| compound | symmetry | functional | remark | result |
|---|---|---|---|---|
| Co21 Ni1 Pt2 | No. 71 | r2SCAN | another spin order may be lower | magnetic moment 41.09 μB/formula unit |
| N2 W1 | No. 205 | r2SCAN | - | magnetic moment 0.00 μB/formula unit |
| Al1 B4 Mg2 O1 | No. 164 | r2SCAN | - | magnetic moment 0.00 μB per formula unit |
| Au2 O5 Pb1 | No. 74 | r2SCAN+rVV10 | - | total spin moment per formula unit 0.00 μB |
| C9H6CoN8O2 | No. 5 | r2SCAN+rVV10 | - | net magnetic moment 0.00 μB/formula unit |
| Cr1 O2 Pb1 | No. 123 | PBE | - | magnetic moment 0.00 μB per formula unit |
| Cd1 Ga1 Lu1 | No. 186 | r2SCAN | - | total magnetic moment 0.00 μB per formula unit |
| Cu9 Ge1 | No. 1 | r2SCAN | - | total spin moment 0.00 μB per formula unit |
| Ag2ZnTiS4 | I-4 | HSE06 | - | magnetic moment 0.00 μB per formula unit |
| Au2 Ba1 Se2 | No. 62 | r2SCAN+rVV10 | - | net magnetic moment 0.00 μB per formula unit |
| D022 VPt3 | No. 139 | r2SCAN | - | total magnetic moment 0.00 μB/formula unit |
| Ce1 In4 Na1 S8 | No. 160 | r2SCAN+rVV10 | - | net magnetic moment per f.u. 0.00 μ_B |